orthorhombic K$_{2}$Hg$_{2}$Bi (space group Immm, #71) was studied in r2SCAN+rVV10, where its Bi 6p orbital occupancy per atom equals 4.4 and its barycentre of the filled part of the Bi 6p band referenced to the Fermi energy equals -1.85 eV.

Within HSE06, B2 NiAl (space group Pm-3m) (+2% uniaxial strain along [110], other dimensions held) is found to have a lowest zone-center optical phonon frequency (negative if imaginary) of 266.4 cm⁻¹.

Within PBEsol, triclinic Cu$_{2}$HgSiSeTe$_{3}$ (space group P1, #1) is found to have a volume of 26.4 Å³ per atom.

Zr8Pd3Au (space group P4/mmm) was studied in r2SCAN, where its ΔH$_{f}$ equals -0.48 eV/atom.